Computed values

Crystal  Symmetry  System  Method  Result  experiment
V5Al8  Cm  -  r²SCAN  formation energy -0.25 eV/atom  V5Al8 (I-43m): formation enthalpy -293 kJ/mol (298 K)
kyanite (Al2SiO5)  P-1  interstitial H  r2SCAN with HSE06 band edges  transition level above valence band (+1/-1) 4.89 eV; transition level below conduction band (+1/-1) 2.81 eV  -
NbSe₂Br₂  No. 2  -  HSE06 + spin-orbit coupling  undoped Seebeck coefficient with scattering by density of states (900 K) -372 μV/K  -
CsHg₅Cl₁₁  No. 12  -  r2SCAN and r2SCAN+rVV10  electronic permittivity 3.45; ionic permittivity 8.48; refractive index 1.86; birefringence 0.173; reflectance below the gap 0.090; electronic polarisability 50.6 Å³ per formula unit  -